Calculations on Ga2CoEr in Cmcm with r²SCAN yield a mass per unit volume of 9.14 g/cm^3, a decomposition energy ΔE_d (compound minus competing phases) of 33 meV/atom and an electronic density of states at the Fermi level N(E_F) of 0.77 per eV per atom.

With r²SCAN, we obtain for AuCu I a mass per unit volume of 14.89 g/cm^3, a decomposition energy ΔE_d (compound minus competing phases) of -7 meV/atom, an E_coh of 3.71 eV/atom and an electronic density of states at the Fermi level N(E_F) of 0.28 per eV per atom. Experimentally, AuCu (tetra-auricupride, P4/mmm) has a density of 15.03 g/cm³.

With r2SCAN+rVV10, we obtain for Ag3K3Sb2 in R-3m a mass per unit volume of 4.72 g/cm^3, a decomposition energy ΔE_d (compound minus competing phases) of -15 meV/atom and an E_coh of 2.63 eV/atom.

Calculations on Au2RbBr7 in C2 with r2SCAN+rVV10 yield a mass per unit volume of 5.04 g/cm^3 and an E_coh of 2.40 eV/atom.

Calculations on Ru2LiCsO6 in P-31m with r2SCAN+rVV10 yield a mass per unit volume of 4.58 g/cm^3, a decomposition energy ΔE_d (compound minus competing phases) of 10 meV/atom and an E_coh of 4.76 eV/atom.

With r²SCAN, we obtain for CuPN2 in P-4m2 a mass per unit volume of 5.32 g/cm^3 and a decomposition energy ΔE_d (compound minus competing phases) of 167 meV/atom.

Calculations on CaZrB2O6 in C2/m with r2SCAN+rVV10 yield a mass per unit volume of 4.05 g/cm^3, a decomposition energy ΔE_d (compound minus competing phases) of 38 meV/atom and an E_coh of 6.97 eV/atom.

With r2SCAN+rVV10, we obtain for KNaSi8 in P21/c a mass per unit volume of 1.99 g/cm^3, a decomposition energy ΔE_d (compound minus competing phases) of 81 meV/atom and an E_coh of 4.03 eV/atom.

Calculations on Zr2Li8N5 in Imm2 with r²SCAN yield a mass per unit volume of 3.12 g/cm^3, a decomposition energy ΔE_d (compound minus competing phases) of 148 meV/atom, an E_coh of 4.04 eV/atom and an electronic density of states at the Fermi level N(E_F) of 0.13 per eV per atom.

Calculations on RhMnY2O6 in P2_1/c with PBE yield a mass per unit volume of 6.27 g/cm^3, a decomposition energy ΔE_d (compound minus competing phases) of 68 meV/atom and an E_coh of 6.06 eV/atom.

With r²SCAN, we obtain for EuAuAs in P63/mmc a mass per unit volume of 9.92 g/cm^3, a decomposition energy ΔE_d (compound minus competing phases) of -126 meV/atom, an E_coh of 3.88 eV/atom and an electronic density of states at the Fermi level N(E_F) of 0.14 per eV per atom.

Calculations on CuHoPH in P4/nmm with r²SCAN yield a mass per unit volume of 7.98 g/cm^3, a decomposition energy ΔE_d (compound minus competing phases) of -11 meV/atom and an electronic density of states at the Fermi level N(E_F) of 0.03 per eV per atom.

Calculations on AlMg3Ca3Si2 in P-62m with r²SCAN yield a mass per unit volume of 2.16 g/cm^3, a decomposition energy ΔE_d (compound minus competing phases) of 27 meV/atom, an E_coh of 3.09 eV/atom and an electronic density of states at the Fermi level N(E_F) of 0.31 per eV per atom.

With PBE, we obtain for PtLaP in P6_3/mmc a mass per unit volume of 9.45 g/cm^3, a decomposition energy ΔE_d (compound minus competing phases) of -107 meV/atom, an E_coh of 5.82 eV/atom and an electronic density of states at the Fermi level N(E_F) of 0.32 per eV per atom.

Calculations on Sr2SiP4 in I-42d with PBEsol yield a mass per unit volume of 3.35 g/cm^3.

Calculations on Nb3N4 in Amm2 with PBEsol yield a mass per unit volume of 7.74 g/cm^3 and an electronic density of states at the Fermi level N(E_F) of 0.26 per eV per atom.